Simulation summary

Q: What does r²SCAN give for a (0001)-oriented surface of SrLaZn₂Si₂ (P-3m1) (outermost layer half a plane of Sr, subsurface ZnSi)?
A: The tensile surface stress averaged over directions is 0.0 N/m.

Task: estimate the r²SCAN with HSE06 band edges result for the Y₃Au₂–GaSb(001) interface (remark: this method failed its lab check).
Answer: electron barrier 0.30 eV and hole barrier 0.24 eV

Q: What does r²SCAN+rVV10 give for a monoclinic CuAl(11-2)/SiO₂(100) (I-42d) stack?
A: The shortest distance across is 1.73 Å.

Task: estimate the r²SCAN+rVV10 result for RbZrS₂F (P2₁/m).
Answer: isochoric specific heat at 298 K 0.436 J/(g K)

Task: estimate the r²SCAN result for Rb₂PdF₆ (Fm-3m).
Answer: field gradient Vzz (Rb) 0.00 ×10²¹ V/m², field gradient Vzz (Pd) 0.00 ×10²¹ V/m², field gradient Vzz (F) 21.0 ×10²¹ V/m² and field gradient's asymmetry (F) 0.00

Task: estimate the r²SCAN result for Sc₂MgRh₅B₂ (P4/mbm).
Answer: interband ε2 (3 eV) 13 and interband ε2 (5 eV) 10

Q: What does r²SCAN+U give for K₃Mn₄F₁₂ (Im-3m)?
A: The formation energy is -3.00 eV per atom.

Task: estimate the r²SCAN result for LiHgPS₄ (I-4).
Answer: electron density of states mass 0.54 m_e, effective density of conduction states at 300 K 9.9e+18 per cm³, distance to the next conduction band 1.06 eV, hole mass 1.2 m_e, hole density of states mass 1.9 m_e and effective density of valence states at 300 K 6.4e+19 per cm³

Q: What does r²SCAN give for L12 TmAl₃?
A: The elastic constant (C11) is 183 GPa, the elastic constant (C12) is 39.0 GPa and the elastic constant (C44) is 74.2 GPa.

Q: What does r²SCAN+rVV10 give for tribasic sodium phosphate (Pmn2₁)?
A: The bulk modulus is 58 GPa.

Q: What does rVV10 give for ZrMoS₄ (Pm) (biaxially strained by +3% in the (001) plane, cell otherwise fixed)?
A: The density of states within about 0.2 eV of the Fermi level is 0.744 states/eV per atom, the energy relative to the unstrained cell is 22.40 meV/atom and the mean in-plane stress, positive in tension is 5.506 GPa.

Q: What does r²SCAN+D3(BJ) give for a sheet of CaMgSbI (R-3m) (1 layer)?
A: The cleavage energy is 0.18 J/m².

Q: What does PBEsol + SOC give for BaNiSn₃ (I4mm)?
A: The electron phonon coupling lambda is 0.27, the three lowest branches share of lambda is 25 %, the superconducting temperature is 0.00 K, the superconducting temperature anisotropic is 0.00 K, the Sommerfeld coefficient with phonon enhancement is 5.4 mJ/(K² mol of formula units) and the states of both spins at Fermi level is 0.36 per eV per atom.

Task: estimate the r²SCAN result for Ti₄Cu₂Ga₅ (P2/m).
Answer: elastic constant (C11) 233 GPa, elastic constant (C12) 82.4 GPa, elastic constant (C13) 73.2 GPa, elastic constant (C22) 167 GPa, elastic constant (C23) 84.5 GPa and elastic constant (C33) 225 GPa

Task: estimate the r²SCAN+U result for InGaCrF6 (C2) (at 300 K).
Answer: cubic forces at classical thermal displacements percent of harmonic 21, four phonon percent of heat carrying phonons scattering 26 and tunnelling percent of conductivity 41

Q: What does GGA-PBEsol give for a (1 0 0)-oriented surface of USiSe (I4/mmm) (slab thickness = 7.7 Å)?
A: The mean distance to the nearest neighbour is 2.702 Å, the distance between the film's outermost nuclei is 6.389 Å and the shortest distance between two atoms is 2.502 Å.

Q: What does HSE give for farringtonite-type cobalt(II) phosphate?
A: The theoretical band gap is 4.74 eV.

Q: What does r²SCAN give for Y₂ZrSe₅ (Pnma)?
A: The hole mass (along c) is 0.44 m_e, the hole mass (along b) is 0.74 m_e and the hole mass (along a) is 0.83 m_e.

Task: estimate the HSE result for PdZrF6 (Fm-3m) (remark: the magnetic order is undecided).
Answer: largest atomic moment 1.52 μB and magnetisation 0.00 T

Q: What does SevenNet-0+D3(BJ) (machine-learned potential) give for SrAcAlO₄ (I4mm)?
A: The lowest optical phonon at the zone centre (negative if imaginary) is 106.6 cm⁻¹.

Q: What does r²SCAN with HSE06 band edges give for Er substituting for Na in KNaSmTaO₅ (P4/nmm) (remark: further charges may be stable)?
A: The zero phonon line (hole capture at charge +1) is 4.14 eV, the mean phonon energy (hole capture at charge +1) is 55 meV and the emission peak if radiative (hole capture at charge +1) is 2.96 eV.

Task: estimate the r²SCAN result for Nb8Pd (I4/mmm).
Answer: formation energy -0.09 eV per atom

Task: estimate the HSE result for Ti₅Al (Cmmm).
Answer: theoretical band gap 0.00 eV

Q: What does r²SCAN + SOC give for holes in Ba3ZnO4 (R-3c)?
A: The Seebeck coefficient at 600 K (doping 1e+18 per cm³) is 758 μV/K, the Seebeck coefficient at 600 K (doping 1e+19 per cm³) is 560 μV/K, the Seebeck coefficient at 600 K (doping 1e+20 per cm³) is 362 μV/K and the Seebeck coefficient at 600 K (doping 1e+21 per cm³) is 173 μV/K.

Q: What does rVV10 give for a neutral Se-on-Pt antisite (site 1 of 5) in Pt5SSe8Te (P3m1) (45-atom cell, from the pure elements)?
A: The formation energy is 1.51 eV.

Q: What does HSE give for RbLi₆(BO₃)₂F (Pnma)?
A: The theoretical band gap is 6.22 eV.

Task: estimate the PBEsol+DMFT result for NbPt3 (P21/m) (-3.6% biaxial strain in the (010) plane, other dimensions held).
Answer: largest lasting moment of a d shell in the paramagnet 0.076 μB, largest instantaneous moment of a d shell 1.702 μB and mass enhancement of the quasiparticles 1.045

Q: What does HSE give for SrCo(PO₄)₂ (R-3)?
A: The theoretical band gap is 2.43 eV.

Task: estimate the HSE result for SrZrN2 (R-3m).
Answer: formation energy -1.40 eV per atom

Task: estimate the r²SCAN result for calcium diselenite (Pbcn).
Answer: mean on site force constant (Ca) 139 N/m, mean on site force constant (Se) 533 N/m and mean on site force constant (O) 227 N/m

Task: estimate the r²SCAN result for Ba₈RhPd₂Pt (Cmmm).
Answer: plasma frequency 1.81 eV, rms Fermi velocity 3.55 ×10⁵ m/s, resistivity times mean free path 56.1 ×10⁻¹⁶ Ω m², lowest plasma frequency 1.73 eV, highest plasma frequency 1.89 eV and resistivity times mean free path along best axis 50.5 ×10⁻¹⁶ Ω m²

Q: What does r²SCAN+rVV10 give for TaNb₂Se₅ (Cmcm)?
A: The magnetic moment is 0.00 μB per atom.